| crystal | symmetry | method | 400–700 nm absorption cross section per volume of a sphere in water in the small-particle limit [μm²/μm³] | 700–1350 nm absorption cross section per volume of a sphere in water in the small-particle limit [μm²/μm³] |
|---|---|---|---|---|
| Al2Au2Ba | #15 | r²SCAN | 23 | 6.3 |
| Ga9Mg2Sn | #123 | r²SCAN | 2.9 | 0.75 |
| IrLiPa | #129 | r²SCAN | 10 | 5.0 |
| C2HfTe2Zr3 | #156 | r²SCAN | 18 | 6.0 |
| AgGa5Al6 | C2/m | r²SCAN | 2.8 | 0.76 |
| NbPd3Pt4 | #139 | r²SCAN | 11 | 2.6 |
| InRh4Y3 | #123 | r²SCAN | 20 | 6.3 |
| Ga2La2Ni | #12 | r²SCAN | 17 | 5.9 |
| Fe15Co | Pm-3m | r²SCAN | 15 | 6.5 |
| Ba2OSc2Sn2 | #139 | r²SCAN | 15 | 5.5 |
| Au2LaSiZn | #119 | r²SCAN | 18 | 5.2 |
| PtS2Se4Ta2 | #12 | r2SCAN+rVV10 | 7.8 | 5.5 |